DFT results

Within r2SCAN, Ba₂PdPt₃As₄ [P-4m2, #115] is found to have an interband ε2 (0.5 eV) of 40, an interband ε2 (0.75 eV) of 28, an interband ε2 (1 eV) of 25, an interband ε2 (1.25 eV) of 24, an interband ε2 (1.5 eV) of 17 and an interband ε2 (2 eV) of 8.7.
Within r2SCAN, CaMgAg [Pnma] is found to have a mean on site force constant (Ca) of 50 N/m, a mean on site force constant (Mg) of 52 N/m and a mean on site force constant (Ag) of 46 N/m.